ZrPt2Al4 in Pnma, no. 62 by r2SCAN -> bare intraband plasma frequency ħω_p 3.50 eV, smallest principal value of unscreened ħω_p 1.66 eV, lowest plasmon frequency 18.27 eV, solar absorptivity of the opaque material 46 %, daylight transmission at 10 nm thickness 24 %, spectral extent of optical hyperbolicity 0.00 eV
Sr2RhGa6 in P-3m1, no. 164 by r2SCAN -> bare intraband plasma frequency ħω_p 4.06 eV, smallest principal value of unscreened ħω_p 4.01 eV, lowest plasmon frequency 13.10 eV, Q_LSP (−ε′/ε″) at 633 nm 0.66, solar absorptivity of the opaque material 33 %, daylight transmission at 10 nm thickness 26 %
TiPt12Ga3 in P4/mmm, no. 123 by r2SCAN -> bare intraband plasma frequency ħω_p 3.44 eV, smallest principal value of unscreened ħω_p 3.25 eV, lowest plasmon frequency 21.41 eV, solar absorptivity of the opaque material 40 %, daylight transmission at 10 nm thickness 10 %, spectral extent of optical hyperbolicity 0.00 eV
Zr2PtAu in P21/m, no. 11 by r2SCAN -> bare intraband plasma frequency ħω_p 3.76 eV, smallest principal value of unscreened ħω_p 2.71 eV, lowest plasmon frequency 13.83 eV, Q_LSP (−ε′/ε″) at 633 nm 0.04, solar absorptivity of the opaque material 45 %, daylight transmission at 10 nm thickness 28 %
Y2Zn3Al in Imm2 by r2SCAN -> bare intraband plasma frequency ħω_p 4.80 eV, smallest principal value of unscreened ħω_p 4.18 eV, lowest plasmon frequency 13.37 eV, Q_LSP (−ε′/ε″) at 633 nm 0.82, solar absorptivity of the opaque material 37 %, daylight transmission at 10 nm thickness 52 %
V2IrN in R-3m, no. 166 by r2SCAN -> bare intraband plasma frequency ħω_p 5.69 eV, smallest principal value of unscreened ħω_p 3.88 eV, lowest plasmon frequency 12.23 eV, Q_LSP (−ε′/ε″) at 633 nm 0.31, solar absorptivity of the opaque material 33 %, daylight transmission at 10 nm thickness 15 %
Ba2NiBi5 in I4mm, no. 107 by r2SCAN+rVV10 -> bare intraband plasma frequency ħω_p 3.71 eV, smallest principal value of unscreened ħω_p 2.90 eV, lowest plasmon frequency 10.09 eV, Q_LSP (−ε′/ε″) at 633 nm 0.57, solar absorptivity of the opaque material 39 %, daylight transmission at 10 nm thickness 35 %
Mo2Ni9Zn in P4/mmm, no. 123 by r2SCAN -> bare intraband plasma frequency ħω_p 2.61 eV, smallest principal value of unscreened ħω_p 2.12 eV, lowest plasmon frequency 13.48 eV, Q_LSP (−ε′/ε″) at 633 nm 0.15, solar absorptivity of the opaque material 33 %, daylight transmission at 10 nm thickness 11 %
Sr2Cu15Ga2 in R-3m, no. 166 by r2SCAN -> bare intraband plasma frequency ħω_p 4.66 eV, smallest principal value of unscreened ħω_p 4.43 eV, lowest plasmon frequency 10.31 eV, Q_LSP (−ε′/ε″) at 633 nm 1.0, solar absorptivity of the opaque material 25 %, daylight transmission at 10 nm thickness 32 %
Au8GeSb2 in C2/m, no. 12 by r2SCAN -> bare intraband plasma frequency ħω_p 5.38 eV, smallest principal value of unscreened ħω_p 4.45 eV, lowest plasmon frequency 10.51 eV, Q_LSP (−ε′/ε″) at 633 nm 0.93, solar absorptivity of the opaque material 24 %, daylight transmission at 10 nm thickness 21 %
Sr3Ni4P4 in Immm by r2SCAN -> bare intraband plasma frequency ħω_p 3.17 eV, smallest principal value of unscreened ħω_p 2.51 eV, lowest plasmon frequency 15.28 eV, Q_LSP (−ε′/ε″) at 633 nm 0.00, solar absorptivity of the opaque material 53 %, daylight transmission at 10 nm thickness 44 %
W2Rh3Pt3 in Pm by r2SCAN -> bare intraband plasma frequency ħω_p 3.23 eV, smallest principal value of unscreened ħω_p 3.00 eV, solar absorptivity of the opaque material 38 %, daylight transmission at 10 nm thickness 10 %, spectral extent of optical hyperbolicity 0.00 eV, mean ε2 over 800–2500 nm (interband only, no Drude term) 48
Pt3Ga2Sn in P21/m, no. 11 by r2SCAN -> bare intraband plasma frequency ħω_p 5.15 eV, smallest principal value of unscreened ħω_p 3.67 eV, lowest plasmon frequency 15.68 eV, Q_LSP (−ε′/ε″) at 633 nm 0.28, solar absorptivity of the opaque material 40 %
Zr3Pd12Ag in P4/mmm, no. 123 by r2SCAN -> bare intraband plasma frequency ħω_p 3.67 eV, smallest principal value of unscreened ħω_p 2.69 eV, lowest plasmon frequency 8.94 eV, solar absorptivity of the opaque material 44 %, daylight transmission at 10 nm thickness 9 %, spectral extent of optical hyperbolicity 0.00 eV
Zr10RhSb5 in I422, no. 97 by r2SCAN -> bare intraband plasma frequency ħω_p 2.13 eV, smallest principal value of unscreened ħω_p 1.40 eV, lowest plasmon frequency 17.20 eV, Q_LSP (−ε′/ε″) at 633 nm 0.18, solar absorptivity of the opaque material 44 %, daylight transmission at 10 nm thickness 35 %
Pd4Si in Cmmm, no. 65 by r2SCAN -> bare intraband plasma frequency ħω_p 5.43 eV, smallest principal value of unscreened ħω_p 4.69 eV, Q_LSP (−ε′/ε″) at 633 nm 0.20, solar absorptivity of the opaque material 39 %, daylight transmission at 10 nm thickness 28 %, spectral extent of optical hyperbolicity 0.00 eV